Computed values

In32P31F in P-43m, No. 215 was studied in r2SCAN+rVV10, where its volume of the unit cell equals 1623 Å³ and its number of atoms in the cell equals 64.

Ag2BaGeSSe3 in Cm, No. 8 was studied in DFT-r2SCAN, where its unit cell volume (16 atoms) equals 417.4 Å³.

PbCa17Sr9O27 in R3m, No. 160 was studied in DFT-r2SCAN, where its unit cell volume (hexagonal axes) equals 2435 Å³ and its number of atoms in the cell equals 162.

Within DFT-PBE, NaCl-type HfC is found to have a cell volume (Z = 4) of 100.4 Å³ and a volume per atom of 12.54 Å³.

Within PET-OMat-S (machine-learned potential), Pd2Pt5Ni3Ru2 in Imm2, No. 44 is found to have a unit cell volume of 339.1 Å³ and a number of atoms in the cell of 24.

AlAu2 in P-62m, No. 189 was studied in optB88-vdW, where its conventional cell volume equals 153.6 Å³ and its number of atoms in the cell equals 9.

Within DFT-PBE, Li2PbO2 in Fdd2 is found to have a unit cell volume of 535.6 Å³ and a number of atoms in the cell of 40.

Within DFT-r2SCAN, Pr3Si2S8Br in C2/c is found to have a unit cell volume (Z = 4) of 1346 Å³.

Within PET-OMat-S (machine-learned potential), Ni6CoFe in P4/mmm, No. 123 is found to have a conventional cell volume of 87.19 Å³ and a number of formula units Z of 1.

Within DFT-PBE, tetragonal TiPbO3 (remark: doubtful: it relaxed to a cell whose proportions differ from the given one's by over 8%) is found to have a volume of the unit cell of 70.26 Å³ and a number of formula units Z of 1.

Within DFT-HSE06, Lu4Se3O4 in Amm2, No. 38 is found to have a cell volume of 377.7 Å³, a number of atoms in the cell of 22 and a volume per atom of 17.17 Å³.

PtNi2CrN in P4/mmm, No. 123 was studied in PET-OMat-S (machine-learned potential), where its cell volume V (5 atoms) equals 56.56 Å³.

CoGe in F-43m, No. 216 was studied in DFT-PBEsol, where its unit cell volume equals 139.7 Å³ and its number of formula units Z equals 4.

Within DFT-PBEsol, PdCdHgAl in Pm is found to have a unit cell volume (8 atoms) of 147.2 Å³.

Within DFT-r2SCAN, Sc2PdGa8 in P4/mmm is found to have a conventional cell volume (11 atoms) of 187.7 Å³ and a volume per atom of 17.06 Å³.

AlLuP2 in P3m1, No. 156 was studied in PET-OMAD-S (machine-learned potential), where its cell volume V (4 atoms) equals 96.61 Å³.

PdNi4 in C2/m was studied in EAM (force field), where its volume of the conventional unit cell equals 117.9 Å³ and its number of atoms in the cell equals 10.

Co2FeTi in Fm-3m, No. 225 was studied in DFT-PBE, where its unit cell volume (Z = 4) equals 197.6 Å³.

Ta4GeC3 in P-43m, No. 215 was studied in DFT-PBE, where its cell volume (8 atoms) equals 131.1 Å³.

Within rev-vdW-DF2, PoTeSe in P-3m1, No. 164 is found to have a cell volume V (Z = 2) of 190.9 Å³ and a volume per atom of 31.81 Å³.

Al6GaSb3As4 in C2/m, No. 12 was studied in DFT-HSE06, where its unit cell volume equals 573.3 Å³ and its number of atoms in the cell equals 28.

Within r2SCAN+rVV10, Zn2AsI in I-42d, No. 122 is found to have a conventional cell volume (16 atoms) of 428.2 Å³ and a volume per atom of 26.76 Å³.

Within r2SCAN+rVV10, MoNi3As3 in Pbcm is found to have a unit cell volume of 400.4 Å³ and a number of atoms in the cell of 28.

Within PET-OMat-S (machine-learned potential), In3P2As in P63mc, No. 186 is found to have a conventional cell volume (12 atoms) of 329.9 Å³ and a volume per atom of 27.49 Å³.

Within DFT-r2SCAN, Mo6AgSe8 Chevrel phase is found to have a volume of the conventional unit cell (hexagonal axes) of 943.6 Å³ and a number of atoms in the cell of 45.

ReTaLa2N6 in R3, No. 146 was studied in r2SCAN+rVV10, where its cell volume V (hexagonal axes) equals 387.6 Å³ and its number of formula units Z equals 3.

Within optB88-vdW, TaNb2Au6 in R-3m is found to have a cell volume (hexagonal axes) of 475.2 Å³ and a number of atoms in the cell of 27.

Within DFT-PBEsol, V2Ba2Te2O11 in P21/m, No. 11 is found to have a conventional cell volume (Z = 2) of 541.6 Å³.

Ni2Co2GeSi3 in Pm, No. 6 was studied in RPBE, where its unit cell volume equals 101.9 Å³ and its number of formula units Z equals 1.

orthorhombic IrV was studied in r2SCAN+rVV10, where its unit cell volume equals 107.7 Å³ and its number of formula units Z equals 4.

BiK2CsF6 in R3, No. 146 was studied in DFT-PBEsol, where its volume of the conventional unit cell (hexagonal axes) equals 636.2 Å³ and its number of atoms in the cell equals 30.

Within DFT (LDA), Ca4AsS2Cl in I4/mmm, No. 139 is found to have a cell volume V (Z = 2) of 367.3 Å³.